With r²SCAN+rVV10, we obtain for ordered Cd0.75Zn0.25Se (space group #215) (T/K = 300) a frequency below which heat is carried in 100 nm grains (50%) of 37 cm-1 and a frequency below which heat is carried in 100 nm grains (90%) of 91 cm-1.
Calculations on Ba5V3O12Cl apatite (T/K = 300) with r2SCAN yield a frequency below which heat is carried in 100 nm grains (50%) of 41 cm-1 and a frequency below which heat is carried in 100 nm grains (90%) of 130 cm-1.
With r²SCAN+rVV10, we obtain for CsKYb2P2 (space group #99) (T/K = 300) a frequency below which heat is carried in 100 nm grains (50%) of 35 cm-1 and a frequency below which heat is carried in 100 nm grains (90%) of 90 cm-1.
With r2SCAN, we obtain for KNaLaTaO5 (space group #129) (T/K = 300) a frequency below which heat is carried in 100 nm grains (50%) of 62 cm-1 and a frequency below which heat is carried in 100 nm grains (90%) of 364 cm-1.
Calculations on Mg6TiO8 (space group #225) (T/K = 300) with r2SCAN yield a frequency below which heat is carried in 100 nm grains (50%) of 143 cm-1 and a frequency below which heat is carried in 100 nm grains (90%) of 366 cm-1.
Calculations on Cu2Sc2Ge4O13 (space group #11) (T/K = 300) with r2SCAN yield a frequency below which heat is carried in 100 nm grains (50%) of 68 cm-1 and a frequency below which heat is carried in 100 nm grains (90%) of 258 cm-1.
With r²SCAN+rVV10, we obtain for Sr2Bi2O2Te3 (space group #12) (T/K = 300) a frequency below which heat is carried in 100 nm grains (50%) of 45 cm-1 and a frequency below which heat is carried in 100 nm grains (90%) of 149 cm-1.
Calculations on BaGa2Ge2O8 (space group P21/c) (at 600 K) with r2SCAN yield a frequency below which heat is carried in 100 nm grains (50%) of 39 cm-1 and a frequency below which heat is carried in 100 nm grains (90%) of 165 cm-1.
Calculations on CaZnP (space group C2/m) (at 600 K) with r2SCAN yield a frequency below which heat is carried in 100 nm grains (50%) of 69 cm-1 and a frequency below which heat is carried in 100 nm grains (90%) of 189 cm-1.
With r²SCAN+rVV10, we obtain for Lu2CCl2 (space group R-3m) (at 300 K) a frequency below which heat is carried in 100 nm grains (50%) of 82 cm-1 and a frequency below which heat is carried in 100 nm grains (90%) of 183 cm-1.
Calculations on Pb2(BO3)Br (space group #150) (T/K = 300) with r2SCAN yield a frequency below which heat is carried in 100 nm grains (50%) of 38 cm-1.
Calculations on CoMnWO6 (space group P-31c) (at 300 K) with r²SCAN+U yield a frequency below which heat is carried in 100 nm grains (50%) of 84 cm-1 and a frequency below which heat is carried in 100 nm grains (90%) of 294 cm-1.
Calculations on Mg2ZnSb2 (space group P3m1) (at 300 K) with r2SCAN yield a frequency below which heat is carried in 100 nm grains (50%) of 47 cm-1 and a frequency below which heat is carried in 100 nm grains (90%) of 94 cm-1.
Calculations on SrSe2O5 (space group #2) (T/K = 600) with r2SCAN yield a frequency below which heat is carried in 100 nm grains (50%) of 37 cm-1 and a frequency below which heat is carried in 100 nm grains (90%) of 165 cm-1.
Calculations on Ti2Se (space group #62) (T/K = 300) with r2SCAN yield a frequency below which heat is carried in 100 nm grains (50%) of 93 cm-1 and a frequency below which heat is carried in 100 nm grains (90%) of 174 cm-1.
With r2SCAN, we obtain for TbMoO4F (space group #14) (T/K = 600) a frequency below which heat is carried in 100 nm grains (50%) of 54 cm-1 and a frequency below which heat is carried in 100 nm grains (90%) of 770 cm-1.